{"formula": "orthorhombic TaNbRhPt", "sg": "Pmmm, No. 47", "xc": "r²SCAN", "elastic constant (C44) [GPa]": 140, "elastic constant (C55) [GPa]": 138, "elastic constant (C66) [GPa]": 158}
{"formula": "film of Fm-3m TaC(100) on R-3m LiPb(10-11)", "xc": "r2SCAN+rVV10", "work of separation [J/m²]": 1.23, "shortest distance across [Å]": 2.11, "contact potential [eV]": 0.799}
{"formula": "cubic Mg3HgS4", "sg": "P-43m, No. 215", "xc": "r²SCAN", "strongest infrared line [cm-1]": 325, "strongest infrared line's intensity [km/mol]": 1268, "total infrared intensity [km/mol]": 3000, "highest polar longitudinal frequency [cm-1]": 406}
{"formula": "hexagonal HfCoGa", "sg": "P-62m, No. 189", "xc": "r²SCAN", "field gradient Vzz (Hf) [×10²¹ V/m²]": 9.72, "field gradient's asymmetry (Hf)": 0.16, "quadrupole coupling size (Hf) [MHz]": 792, "highest NQR line (Hf) [MHz]": 169, "field gradient Vzz (Ga) [×10²¹ V/m²]": 4.21, "field gradient's asymmetry (Ga)": 0.33}
{"formula": "rhombohedral KPrS2", "sg": "R-3m, No. 166", "case": "electron transport", "xc": "HSE", "Seebeck coefficient at 300 K (doping 1e+18 per cm³) [μV/K]": -532, "Seebeck coefficient at 300 K (doping 1e+19 per cm³) [μV/K]": -336, "Seebeck coefficient at 300 K (doping 1e+20 per cm³) [μV/K]": -154, "Seebeck coefficient at 300 K (doping 1e+21 per cm³) [μV/K]": -42}
{"formula": "3R-MoSe2", "case": "arsenic replacing selenium, 3a position (0, 0, 0.42), optimal growth conditions for forming this defect", "xc": "r2SCAN+rVV10 with HSE06 band edges", "formation energy with Fermi level at valence band top (charge 0) [eV]": 0.93, "formation energy with Fermi level at valence band top (charge -1) [eV]": 1.01}
{"formula": "Zr6BI12", "sg": "R-3", "xc": "r2SCAN+rVV10", "formation energy [eV/atom]": -1.1}
{"formula": "rhombohedral Co2CrTe6", "sg": "R3, No. 146", "xc": "r²SCAN", "field gradient Vzz (Cr) [×10²¹ V/m²]": 0.67, "field gradient's asymmetry (Cr)": 0.00, "quadrupole coupling size (Cr) [MHz]": 2.44, "highest NQR line (Cr) [MHz]": 1.22}
{"formula": "cubic RuRhZnSn", "sg": "F-43m, No. 216", "xc": "PBEsol+DMFT", "largest lasting moment of a d shell in the paramagnet [μB]": 0.060, "largest instantaneous moment of a d shell [μB]": 1.399, "mass enhancement of the quasiparticles": 1.158}
{"formula": "cubic Ca3Ni4Ge4", "sg": "I-43m, No. 217", "xc": "r²SCAN", "nearest neighbours (Ni–Ge) [Å]": 2.28, "nearest neighbours (Ca–Ge) [Å]": 2.99}
{"formula": "rhombohedral Sm2Co5Ga2", "sg": "R-3m, No. 166", "xc": "r²SCAN", "remark": "metallic, and in good metals electrons carry most of the heat", "bulk over shear modulus": 2.29, "longitudinal sound speed [km/s]": 4.56, "transverse sound speed [km/s]": 2.39, "mean sound speed [km/s]": 2.68, "Debye temperature [K]": 321, "minimum lattice thermal conductivity [W/(m K)]": 0.84}
{"formula": "Ag2Hf(BO3)2", "sg": "C2/m", "case": "holes", "xc": "r2SCAN + spin-orbit coupling", "Seebeck coefficient at 900 K (doping 1e+18 per cm³) [μV/K]": 827, "Seebeck coefficient at 900 K (doping 1e+19 per cm³) [μV/K]": 629, "Seebeck coefficient at 900 K (doping 1e+20 per cm³) [μV/K]": 431, "Seebeck coefficient at 900 K (doping 1e+21 per cm³) [μV/K]": 238}
{"formula": "trigonal GeH", "sg": "P-3m1, No. 164", "xc": "rev-vdW-DF2", "computed band gap [eV]": 0.7}
{"formula": "monoclinic LuTiO3Cl", "sg": "C2/m, No. 12", "xc": "r²SCAN", "electron density of states mass [m_e]": 8.6, "effective density of conduction states at 300 K [per cm³]": 6.3e+20, "distance to the next conduction band [eV]": 0.29, "hole mass [m_e]": 2.3, "hole density of states mass [m_e]": 4.6, "effective density of valence states at 300 K [per cm³]": 2.5e+20}
{"formula": "tetragonal CrRh4", "sg": "I4/m, No. 87", "case": "uniaxial [100] strain of +0.5%", "xc": "rev-vdW-DF2", "density of states within about 0.2 eV of the Fermi level [states/eV per atom]": 1.136, "spin polarisation near the Fermi level [%]": 17.40, "largest spin moment on one atom [μB]": 1.915}
{"formula": "tetragonal InPS4", "sg": "I-4, No. 82", "xc": "r²SCAN", "formation energy [eV/atom]": -0.5}
{"formula": "tetragonal TmBi2O4Cl", "sg": "P4/mmm, No. 123", "case": "at T = 300 K", "xc": "r²SCAN", "cubic forces at classical thermal displacements percent of harmonic": 15, "four phonon percent of heat carrying phonons scattering": 7, "tunnelling percent of conductivity": 4}
{"formula": "Ba2Au2Sn", "sg": "Immm", "xc": "r²SCAN", "formation energy [eV/atom]": -0.8}
{"formula": "orthorhombic TiIrAuCu", "sg": "Pmmm, No. 47", "xc": "GGA-PBEsol", "lowest optical phonon at the zone centre (negative if imaginary) [cm⁻¹]": 89.49}
{"formula": "tetragonal Y2Cu4ZnGe3", "sg": "P-4m2, No. 115", "xc": "r²SCAN", "reflectance (450 nm) [%]": 47, "reflectance (550 nm) [%]": 47, "reflectance (633 nm) [%]": 46, "reflectance (650 nm) [%]": 48}
{"formula": "Ti2InN", "sg": "P63/mmc", "xc": "r²SCAN", "unscreened plasma energy of free electrons [eV]": 3.40, "lowest plasmon [eV]": 14.49, "sunlight absorbed by an opaque piece [%]": 46, "daylight through a 10 nm film [%]": 21, "width of hyperbolic range [eV]": 0.00, "mean interband ε2 from 800 to 2500 nm": 29}
{"formula": "orthorhombic LaTi2Sn", "sg": "Cmcm, No. 63", "xc": "r²SCAN", "mean Bader charge (La) [e]": 1.17, "mean Bader charge (Sn) [e]": -1.87}
{"formula": "tetragonal WV4", "sg": "I4/m, No. 87", "xc": "AM05", "density of states within about 0.4 eV of the Fermi level [states/eV per atom]": 1.393}
{"formula": "orthorhombic Na4Ag2Br5Cl", "sg": "Cmmm, No. 65", "xc": "r²SCAN", "mean distance from Br to its 6 nearest neighbours [Å]": 2.931}
{"formula": "NaCl-type TbBi", "case": "electron transport", "xc": "HSE", "Seebeck coefficient at 300 K (doping 1e+18 per cm³) [μV/K]": -5, "Seebeck coefficient at 300 K (doping 1e+19 per cm³) [μV/K]": -5, "Seebeck coefficient at 300 K (doping 1e+20 per cm³) [μV/K]": -5, "Seebeck coefficient at 300 K (doping 1e+21 per cm³) [μV/K]": -8}
{"formula": "orthorhombic Au2GeTe3", "sg": "Imm2, No. 44", "xc": "r2SCAN+rVV10", "states at Fermi level with spin-orbit coupling [per eV per atom]": 0.23}
{"formula": "rhombohedral Ca3Ag8Au", "sg": "R3m, No. 160", "xc": "r²SCAN", "colour CIELAB (L*)": 88, "colour CIELAB (a*)": -1, "colour CIELAB (b*)": 11, "colour CIELAB (C*)": 11}
{"formula": "orthorhombic Ba3CaO4", "sg": "Amm2, No. 38", "case": "hole transport", "xc": "r2SCAN + spin-orbit coupling", "Seebeck coefficient at 600 K (doping 1e+18 per cm³) [μV/K]": 750, "Seebeck coefficient at 600 K (doping 1e+19 per cm³) [μV/K]": 552, "Seebeck coefficient at 600 K (doping 1e+20 per cm³) [μV/K]": 357, "Seebeck coefficient at 600 K (doping 1e+21 per cm³) [μV/K]": 178}
{"formula": "cubic NpNi2", "sg": "Fd-3m, No. 227", "xc": "r²SCAN", "nearest neighbours (Ni–Ni) [Å]": 2.51, "nearest neighbours (Np–Ni) [Å]": 2.94}
{"formula": "orthorhombic BiTaO4", "case": "tantalum vacancy", "xc": "r2SCAN with HSE06 band edges", "unpaired electrons (charge -5)": 0.00}
{"formula": "tetragonal Ca2PdZn4Ga3", "sg": "P-4m2, No. 115", "xc": "r²SCAN", "remark": "metallic, and in good metals electrons carry most of the heat", "longitudinal sound speed [km/s]": 4.16, "transverse sound speed [km/s]": 1.97, "mean sound speed [km/s]": 2.21, "Debye temperature [K]": 248, "minimum lattice thermal conductivity [W/(m K)]": 0.64}
{"formula": "tetragonal Hf2TiAuC", "sg": "P4/mmm, No. 123", "xc": "r²SCAN", "interband ε2 (0.5 eV)": 12, "interband ε2 (0.75 eV)": 12, "interband ε2 (1 eV)": 15, "interband ε2 (1.25 eV)": 19, "interband ε2 (1.5 eV)": 18, "interband ε2 (2 eV)": 17}